* titanium oxysulfate [C2/c]: r2SCAN (remark: has imaginary modes) wavenumber of the most imaginary phonon mode -38 cm^-1, highest phonon frequency ω_max 1326 cm^-1, highest zone-center longitudinal optical phonon frequency 1326 cm^-1
* NbIr [P4/mmm]: r2SCAN (remark: has imaginary modes) wavenumber of the most imaginary phonon mode -46 cm^-1, highest phonon frequency ω_max 270 cm^-1
* Y₃Ga₅TiO₁₄ [P321]: r2SCAN (remark: has imaginary modes) wavenumber of the most imaginary phonon mode -71 cm^-1, highest phonon frequency ω_max 767 cm^-1
* ordered Sr₀.₅Ca₀.₅S₃ [C2]: r2SCAN (remark: has imaginary modes) wavenumber of the most imaginary phonon mode -31 cm^-1, highest phonon frequency ω_max 493 cm^-1, highest zone-center longitudinal optical phonon frequency 493 cm^-1
* CuMg₁₄CoO₁₆ [Pmmm]: r2SCAN+U (remark: has imaginary modes) wavenumber of the most imaginary phonon mode -268 cm^-1, highest phonon frequency ω_max 684 cm^-1, highest zone-center longitudinal optical phonon frequency 682 cm^-1
* BaTaTeO6 [P-31c]: r2SCAN (remark: has imaginary modes) wavenumber of the most imaginary phonon mode -605 cm^-1
* SrPd₄F₁₂ [Im-3]: r2SCAN (remark: has imaginary modes) wavenumber of the most imaginary phonon mode -507 cm^-1
* FeSbF₄ [C2/m]: r2SCAN+U (remark: has imaginary modes) wavenumber of the most imaginary phonon mode -89 cm^-1